| crystal | symmetry | case | expt. | functional | remark | result |
|---|---|---|---|---|---|---|
| Hf6Sc2In | No. 71 | - | - | LDA | doubtful: it includes the strain energy of another functional's geometry | formation energy -0.03 eV per atom |
| ScZrFe10 | No. 47 | - | - | r2SCAN | - | mean Bader basin volume (Sc) 11.3 Å³; mean Bader basin volume (Zr) 14.7 Å³; mean Bader basin volume (Fe) 14.1 Å³ |
| NaSmTiO4 | P4/nmm | - | - | r2SCAN | - | formation energy -3.24 eV per atom |
| MgCd4Te5 | No. 119 | - | - | r2SCAN+rVV10 shifted to the HSE06 gap | - | calculated onset above band gap 0.04 eV; onset of direct absorption at 10 per μm 3.04 eV; direct absorption at 589 nm 3.1 per μm; efficiency of an ideal solar cell 0.5 μm thick by direct absorption 24.2 % |
| MoWO6 | No. 99 | (001) biaxial strain, ε = -1% | - | HSE06@PBE | - | calculated smallest direct gap 1.800 eV |
| GdThPd2 | Amm2 | - | - | r2SCAN | - | unscreened plasma energy of free electrons 4.24 eV; least unscreened plasma energy over polarisations 3.97 eV; lowest plasmon 12.34 eV; plasmonic quality −ε1/ε2 at 633 nm 0.03; sunlight absorbed by an opaque piece 43 %; daylight through a 10 nm film 30 % |
| Zr2Si contact on AlGaN2(10-10) | - | - | - | r2SCAN | - | interface energy 0.11 J/m² |
| MoO3 (molybdic anhydride) | No. 62 | - | highest zone-centre phonon 1004 cm⁻¹ (298 K, b_u Mo-O stretch, infrared) | r2SCAN | has imaginary modes; without LO-TO splitting | highest zone-center phonon 1034 cm⁻¹ |